Cu2IrIn (space group P4/mmm, No. 123) was studied in r²SCAN, where its g(EF) equals 0.28 per eV per atom.

Mg4Pd9Al24 (space group P-1, No. 2) was studied in r²SCAN, where its g(EF) equals 0.23 per eV per atom.

Within r²SCAN, HfMn6GaGe5 (space group P6mm) is found to have a g(EF) of 0.31 per eV per atom.

Within r²SCAN, Sc3PtCu2In3 (space group P-62m) is found to have a g(EF) of 0.51 per eV per atom.

Within r²SCAN, Zr2RhGa (space group P2_1/m, No. 11) is found to have a g(EF) of 0.83 per eV per atom.

Ca3Pt8Ag (space group R3m, No. 160) was studied in r²SCAN, where its g(EF) equals 0.58 per eV per atom.

Zr3Rh (space group Cmcm) was studied in r²SCAN, where its g(EF) equals 0.98 per eV per atom.

Within r²SCAN, Ca8MgCu2 (space group C2/m, No. 12) is found to have a g(EF) of 0.73 per eV per atom.

Within r2SCAN+rVV10, CaLa3As4 (space group Pm-3m, No. 221) is found to have a g(EF) of 0.65 per eV per atom.

Sc4PdInGa2 (space group R-3m, No. 166) was studied in r²SCAN, where its g(EF) equals 0.48 per eV per atom.

Ca2Pd4Si3 (space group Cmce) was studied in r²SCAN, where its g(EF) equals 0.43 per eV per atom.

Ni3RhSi2 (space group Pmc2_1, No. 26) was studied in r²SCAN, where its g(EF) equals 0.29 per eV per atom.

Sr3Fe2PdO9 (space group P-3m1, No. 164) was studied in r2SCAN+U, where its g(EF) equals 0.30 per eV per atom.

Hf2Rh5As (space group Pbam, No. 55) was studied in r²SCAN, where its g(EF) equals 0.067 per eV per atom.

Within r²SCAN, NiPt2Zn4 (space group R-3m, No. 166) is found to have a g(EF) of 0.36 per eV per atom.

Within r²SCAN, Sm11Ni4In9 (space group Cmmm, No. 65) is found to have a g(EF) of 0.54 per eV per atom.

Within r²SCAN, TaNi5Zn2 (space group I4/mmm, No. 139) is found to have a g(EF) of 0.32 per eV per atom.

Within r²SCAN, MgIn2 (space group Cmcm, No. 63) is found to have a g(EF) of 0.40 per eV per atom.

Ag3In (space group Pmm2) was studied in r²SCAN, where its g(EF) equals 0.28 per eV per atom.

Within r²SCAN, La2PdIn (space group P4/mmm) is found to have a g(EF) of 0.76 per eV per atom.

Within r²SCAN, Sr5Mg4Ga4 (space group I4/m, No. 87) is found to have a g(EF) of 0.67 per eV per atom.

Within r²SCAN, BaMnAgAs2 (space group I-4m2, No. 119) is found to have a g(EF) of 0.26 per eV per atom.

Within r²SCAN, Cr2RhN (space group R3m) is found to have a g(EF) of 0.56 per eV per atom.

Ni6Cu2Al (space group P42/mnm) was studied in r²SCAN, where its g(EF) equals 0.84 per eV per atom.

Ni5B2 (space group C2/c) was studied in r²SCAN, where its g(EF) equals 0.46 per eV per atom.

Within r²SCAN, Ca2Ni3Al9 (space group C2/c, No. 15) is found to have a g(EF) of 0.19 per eV per atom.

CrTi2Se6 (space group C2/m, No. 12) was studied in r2SCAN+rVV10, where its g(EF) equals 0.23 per eV per atom.

Within r²SCAN, Ca5Zn2Ga (space group I4/mcm) is found to have a g(EF) of 0.59 per eV per atom.

Within r²SCAN, SrCoPH (space group P4/nmm, No. 129) is found to have a g(EF) of 0.24 per eV per atom.

Cr5Se8 (space group P-3m1, No. 164) was studied in r²SCAN, where its g(EF) equals 0.28 per eV per atom.

Within r2SCAN+rVV10, Pd2GaTe3 (space group P-3m1, No. 164) is found to have a g(EF) of 0.31 per eV per atom.

Pd3Pt4Al2 (space group C2/m, No. 12) was studied in r²SCAN, where its g(EF) equals 0.55 per eV per atom.